Simulation summary

formula	symmetry	system	theory	remark	result
gadolinium oxybromide	P4/nmm	-	r2SCAN+rVV10	-	monolayer strain on release from the crystal -0.6 %; bulk interlayer spacing 8.09 angstrom; nearest atom-pair distance across the interlayer gap 3.77 angstrom
V6MnGe	Pm-3	-	DFT-r2SCAN	-	T_Curie 288 K; mean-field transition temperature TMF 403 K; paramagnetic Curie temperature θp -534 K; magnon band width 267 meV
Sr2OTe	P4/nmm	free carriers (electrons)	HSE06 + SOC	-	S (900 K, doping 1e+18 cm⁻³) -525 μV/K; S (900 K, doping 1e+19 cm⁻³) -329 μV/K; S (900 K, doping 1e+20 cm⁻³) -148 μV/K
TlMgTeI	P3m1	-	r2SCAN+rVV10	-	Bader partial charge averaged over Tl sites 0.54 e; Bader partial charge averaged over Mg sites 1.61 e; Bader partial charge averaged over Te sites -1.45 e; Bader partial charge averaged over I sites -0.71 e
Sc2Pd2Ge3	Cmcm	on the lattice of Sc2Ni2Ge3	DFT-r2SCAN	-	mean distance to the closest neighbouring atom 2.482 angstrom; avg. NN distance at the Pd site (10 neighbors) 2.659 angstrom
Hf4O	Cmce	-	DFT-r2SCAN	-	ΔEf -1.18 eV per atom
BaWAs3	C2/m	-	PET-OMAD-S (machine-learned potential)	without LO-TO splitting	highest phonon wavenumber at q = 0 (without LO–TO splitting) 280 cm^-1
Mg4Ce2PtCu	Amm2	-	DFT-HSE06	-	N(E) within ~0.2 eV of EF 0.415 states/eV per atom; spin polarisation in the vicinity of the Fermi level 4.83 %; maximum local spin moment 1.002 μB